Mg6InSn [P4/mmm] / r2SCAN meta-GGA / color coordinate L*: 91 / CIELAB red-green coordinate a*: 0.00 / b* (CIELAB color): 0.00 / C*ab: 0.00
ThCr2Si2-type Rh2BaAs2 / r2SCAN meta-GGA / color coordinate L*: 69 / CIELAB red-green coordinate a*: 2 / b* (CIELAB color): 2 / C*ab: 3
InCo4Mg [F-43m] / r2SCAN meta-GGA / color coordinate L*: 84 / CIELAB red-green coordinate a*: 1 / b* (CIELAB color): 8 / C*ab: 8
neptunium dihydride [Fm-3m] / r2SCAN meta-GGA / color coordinate L*: 68 / CIELAB red-green coordinate a*: 2 / b* (CIELAB color): 4 / C*ab: 5
In3AgPt2La3 [P-62m] / r2SCAN meta-GGA / color coordinate L*: 78 / CIELAB red-green coordinate a*: -1 / b* (CIELAB color): 7 / C*ab: 7
Sr3Pt4Ga7 [C2/m] / r2SCAN meta-GGA / color coordinate L*: 84 / CIELAB red-green coordinate a*: -1 / b* (CIELAB color): 6 / C*ab: 6
PdY2Te [R-3m] / r²SCAN+rVV10 / color coordinate L*: 58 / CIELAB red-green coordinate a*: 3 / b* (CIELAB color): -12 / C*ab: 12
Au5Zr3 [P4/mmm] / r2SCAN meta-GGA / color coordinate L*: 75 / CIELAB red-green coordinate a*: 0.00 / b* (CIELAB color): 1 / C*ab: 1
AgMg3Ca4 [P4/mmm] / r2SCAN meta-GGA / color coordinate L*: 79 / CIELAB red-green coordinate a*: 5 / b* (CIELAB color): -2 / C*ab: 6
ZnIr4Ca2P3 [P-4m2] / r2SCAN meta-GGA / color coordinate L*: 78 / CIELAB red-green coordinate a*: -2 / b* (CIELAB color): 5 / C*ab: 5
ZnScY2N [P4/mmm] / r2SCAN meta-GGA / color coordinate L*: 74 / CIELAB red-green coordinate a*: -3 / b* (CIELAB color): 0.00 / C*ab: 3
BeLiB14 [Imma] / r2SCAN meta-GGA / color coordinate L*: 46 / CIELAB red-green coordinate a*: 3 / b* (CIELAB color): -11 / C*ab: 12
Au2LaSi [Cmcm] / r2SCAN meta-GGA / color coordinate L*: 78 / CIELAB red-green coordinate a*: -1 / b* (CIELAB color): -1 / C*ab: 2
Ir2Mg2Si [P4/mbm] / r2SCAN meta-GGA / color coordinate L*: 77 / CIELAB red-green coordinate a*: -4 / b* (CIELAB color): 4 / C*ab: 5
Pd5AuAl3 [P63/mcm] / r2SCAN meta-GGA / color coordinate L*: 81 / CIELAB red-green coordinate a*: 2 / b* (CIELAB color): 14 / C*ab: 14
Ni2Zr2Si [C2/c] / r2SCAN meta-GGA / color coordinate L*: 76 / CIELAB red-green coordinate a*: 4 / b* (CIELAB color): 4 / C*ab: 5
BaZn2Ga [Amm2] / r2SCAN meta-GGA / color coordinate L*: 77 / CIELAB red-green coordinate a*: 2 / b* (CIELAB color): -2 / C*ab: 3
Al2Ir3Sc [P4/mmm] / r2SCAN meta-GGA / color coordinate L*: 73 / CIELAB red-green coordinate a*: 3 / b* (CIELAB color): 3 / C*ab: 4
Rh4SmB4 [P42/nmc] / r2SCAN meta-GGA / color coordinate L*: 77 / b* (CIELAB color): -2 / C*ab: 3
PdNi4Y [F-43m] / r2SCAN meta-GGA / color coordinate L*: 82 / CIELAB red-green coordinate a*: 0.00 / b* (CIELAB color): 3 / C*ab: 3
GaZn3Sr2Ge4 [P-4m2] / r2SCAN meta-GGA / color coordinate L*: 78 / CIELAB red-green coordinate a*: 0.00 / b* (CIELAB color): -1 / C*ab: 1
Ga4Pd2Hf3 [C2/m] / r2SCAN meta-GGA / color coordinate L*: 75 / CIELAB red-green coordinate a*: 1 / b* (CIELAB color): 3 / C*ab: 3
Sn2In6Pd [Amm2] / r2SCAN meta-GGA / color coordinate L*: 92 / CIELAB red-green coordinate a*: 0.00 / b* (CIELAB color): 1 / C*ab: 1
ZnAu2Pd3 [Cmmm] / r2SCAN meta-GGA / color coordinate L*: 82 / CIELAB red-green coordinate a*: 1 / b* (CIELAB color): 6 / C*ab: 6
MnV6Ge [Pm-3] / r2SCAN meta-GGA / color coordinate L*: 83 / CIELAB red-green coordinate a*: -1 / b* (CIELAB color): 5 / C*ab: 5
SrMg2GaGe [I4mm] / r2SCAN meta-GGA / color coordinate L*: 78 / CIELAB red-green coordinate a*: 0.00 / b* (CIELAB color): 8 / C*ab: 8
Ga3InMg3 [C2/m] / r2SCAN meta-GGA / color coordinate L*: 88 / CIELAB red-green coordinate a*: -1 / b* (CIELAB color): -2 / C*ab: 2
Sc2CO [Pmmn] / r2SCAN meta-GGA / color coordinate L*: 63 / CIELAB red-green coordinate a*: 0.00 / b* (CIELAB color): 4 / C*ab: 4
TaNiBa2O6 [Fm-3m] / r²SCAN+U / color coordinate L*: 26 / CIELAB red-green coordinate a*: -7 / b* (CIELAB color): -15 / C*ab: 16
Ga2Ni4Ca [P42/mnm] / r2SCAN meta-GGA / color coordinate L*: 82 / CIELAB red-green coordinate a*: 0.00 / b* (CIELAB color): 7 / C*ab: 7
ordered Ta0.75Nb0.25Mn [Pmmm] / r2SCAN meta-GGA / color coordinate L*: 82 / CIELAB red-green coordinate a*: -1 / b* (CIELAB color): -1 / C*ab: 1
TaV6Mo5 [Cmmm] / r2SCAN meta-GGA / color coordinate L*: 82 / CIELAB red-green coordinate a*: -2 / b* (CIELAB color): 3 / C*ab: 4